Mg5PdZn4 (space group P4/mmm) by DFT (r2SCAN) -> real permittivity ε′ at 633 nm -28, imaginary part of the relative permittivity at 633 nm 14
ordered Ga0.8Al0.2P (space group R3m), neutral missing gallium atom (site 1 of 4), 40-atom cell by DFT (r2SCAN) (remark: doubtful: the moment doesn't fit the electron count, so bands are partly filled on this k-mesh) -> net μ_spin per cell 1.181 μ_B, largest local spin magnetic moment μ_spin 0.281 μ_B
Pd2PtGa (space group Fmmm) by DFT (r2SCAN) -> avg. Bader charge (Pd) -0.17 e, avg. Bader charge (Pt) -0.47 e, avg. Bader charge (Ga) 0.82 e
Ca2Ni4GeP3 (space group P-4m2) by DFT (r2SCAN) -> L* value 75, a* 3, CIELAB yellow-blue coordinate b* 15, C* 16
FeMoO3 (space group C2/m) by r2SCANh -> net magnetic moment μ 0.00 Bohr magnetons per atom
HfO2(001) (tetragonal zirconia type) covered by Na(110) by r2SCAN+rVV10 (remark: this method failed a lab check: a work of adhesion's change between two substrates) -> work of interfacial separation per unit area 0.71 J m⁻², work of adhesion (limited to the metal's work of cohesion) 0.53 J m⁻², wetting angle 0 deg
glassy antimony-selenium (35 at.% Sb and 65 at.% Se) by r2SCAN+rVV10 -> material density 5.133 g/cc, formation energy -0.145 eV/atom
CsVO2(SO4) (space group Pbcm) by r2SCAN shifted to the HSE06 gap -> a-axis refractive index at 589 nm 1.80, index of refraction for b-polarized light (589 nm) 1.79, n (E ∥ c, λ = 589 nm) 1.95
La3OsSi2 (space group Pnma) by isotropic Eliashberg theory in r2SCAN -> isotropic Eliashberg Tc 10.5 K
Ca4AsPO (space group I4mm), selenium on the arsenic site, in the growth that favours it most by r2SCAN with HSE06 band edges -> E_form (EF at midgap) -0.26 eV
La3Ni2Zn2 (space group C2/m) by DFT (r2SCAN) -> stiffness coefficient c44 21.3 GPa, stiffness coefficient c55 13.2 GPa, stiffness coefficient c66 3.9 GPa, stiffness coefficient c15 4.0 GPa, stiffness coefficient c25 5.6 GPa, stiffness coefficient c35 4.6 GPa
Al5C3N (space group P63/mmc) by DFT (r2SCAN) -> square root of the 1D mean-square displacement of C at 0 K 5.2 pm, square root of the 1D mean-square displacement of C at 300 K 6.3 pm, square root of the 1D mean-square displacement of N at 0 K 4.8 pm, square root of the 1D mean-square displacement of N at 300 K 5.9 pm, square root of the 1D mean-square displacement of Al at 0 K 4.6 pm, square root of the 1D mean-square displacement of Al at 300 K 6.6 pm
Bi6TeO12 (space group R-3), at 600 K by r2SCAN+rVV10 -> median mean free path of heat-carrying phonons 9.4 nm, thermal-conductivity-weighted median phonon group velocity 2.0 km s⁻¹, median phonon scattering time for heat-carrying modes 4.4 ps
Ba2V2O7 (space group C2/m) by DFT (r2SCAN) -> formation energy from the elements -2.99 eV/atom
AuNi7 (space group Fm-3m) by DFT (r2SCAN) -> lowest ω_opt(Γ) (< 0 if imaginary) 104.0 cm-1
Sc6Mg2C (space group Fm-3m) by DFT (r2SCAN) -> real permittivity ε′ at 633 nm -2.1, imaginary part of the relative permittivity at 633 nm 12
film of I4122 CdAs2(100) on P-3m1 PtS2(0001) by r2SCAN+rVV10 with HSE06 band edges -> valence band offset (film relative to the substrate) 0.769 eV, conduction band offset (film relative to the substrate) 0.478 eV
InTiVBr6 (space group C2) by r2SCAN+U+rVV10 -> In 5s orbital occupancy per atom 1.9, band center ε_5s − E_VBM of occupied In states -2.79 eV, In 5p orbital occupancy per atom 0.8, Ti 3d orbital occupancy per atom 2.5, band center ε_3d − E_VBM of occupied Ti states -2.62 eV, V 3d orbital occupancy per atom 3.7
CaCd5O6 (space group C2/m) by DFT (r2SCAN) -> atomic volume 13.1 Å^3/atom
Y4NSeS2 (space group P2/m) by DFT (r2SCAN) -> Y 4d orbital occupancy per atom 1.8, centroid of the occupied Y 4d PDOS (EF = 0) -3.48 eV, N 2p orbital occupancy per atom 4.2, centroid of the occupied N 2p PDOS (EF = 0) -3.92 eV, Se 4p orbital occupancy per atom 4.6, centroid of the occupied Se 4p PDOS (EF = 0) -5.15 eV
LiTaFeGe (space group F-43m) by DFT (r2SCAN) -> atomic volume 12.6 Å^3/atom
Al2CS (space group I-42d) by HSEsol -> atomic volume 15.0 Å^3/atom
Co16Ni13 (space group I-43m) by DFT (r2SCAN) -> modulus of rigidity 62.5 GPa, elastic modulus (E) 171 GPa, Poisson ratio 0.36, D_calc 9.02 g/cc, bulk modulus 210 GPa, elastic anisotropy index Aᵁ 0.65
MnAgAl2 (space group P4/mmm) by DFT (r2SCAN) -> logarithmic volume derivative of the magnetic moment 1.02, bulk modulus 106 GPa
SrRh2Bi2 (space group P21/m) by DFT (r2SCAN) -> bare plasma frequency ωpl 3.50 eV, rms Fermi velocity ⟨v_F²⟩^(1/2) 4.39 ×10⁵ m/s, bulk resistivity × electron mean free path 18.9 ×10⁻¹⁶ Ω m², ωp,min 2.13 eV, Drude plasma energy (maximum over directions) 4.34 eV, product of resistivity and electron mean free path along the most favourable axis 12.8 ×10⁻¹⁶ Ω m²
Sc2S3 (space group Fddd), hydrogen interstitial, in the growth that favours it most by r2SCAN with HSE06 band edges (remark: further charges may be stable) -> E_form at the VBM (q = +1) -0.10 eV, E_form at the VBM (q = -1) 3.75 eV
FrHgPo (space group Immm) by r2SCAN+rVV10 shifted to the HSE06 gap -> calculated absorption onset energy minus bandgap 0.00 eV, direct optical absorption coefficient α at λ = 589 nm 25 per μm, ideal solar cell efficiency η (thickness L = 0.5 μm, direct absorption) 8.2 %
CaMgIn2 (space group P4/mmm) by DFT (r2SCAN) -> reflectivity for light of wavelength 450 nm 60 %, reflectivity for light of wavelength 550 nm 58 %, reflectivity for light of wavelength 633 nm 75 %, reflectivity for light of wavelength 650 nm 76 %
GdAlSi (space group I41md) by DFT (r2SCAN) -> mean energy for a set of vacant lattice sites 1.22 eV
BaBiNbO6 (space group P-31c), neutral missing niobium atom, Nb-rich by DFT (r2SCAN) -> E_f (unrelaxed) 18.17 eV
Ba6Pt2Zn (space group P-31m) by DFT (r2SCAN) -> magnetic moment on the zinc atom 0.08 μ_B
ordered ScHf0.5Zr0.5As2 (space group P2/m) by DFT (r2SCAN) -> average interband contribution to Im(ε) in the 800–2500 nm range 8.2